With HSEsol, we obtain for Rb2SiOS2 (space group C2/m, monoclinic) a conventional cell volume of 644.9 Å³ and a number of formula units Z of 4.

With LDA, we obtain for SnGe2O6 (space group C222, orthorhombic) a conventional cell volume of 321.4 Å³, a number of formula units Z of 2 and a volume per atom of 17.86 Å³.

Calculations on Pb3Zr5 (space group P6_3/mcm, hexagonal) with MS2 yield a conventional cell volume (Z = 2) of 370.7 Å³.

Calculations on Cr2SnSi3 (space group C2) with r²SCAN yield a conventional cell volume of 161.2 Å³ and a number of atoms in the cell of 12.

Calculations on NbAlPb2O6 (space group Pmm2, orthorhombic) with r²SCAN yield a conventional cell volume (10 atoms) of 123.1 Å³.

With GGA-PBE, we obtain for wurtzite AlN (space group P63mc) a conventional cell volume of 42.82 Å³ and a number of formula units Z of 2.

With rev-vdW-DF2, we obtain for B2 WMo a conventional cell volume of 31.71 Å³ and a number of formula units Z of 1.

With PET-OMAD-S+D3(BJ) (machine-learned potential), we obtain for C10H18 (space group P2_1/c, monoclinic) a conventional cell volume of 393.6 Å³ and a number of atoms in the cell of 56.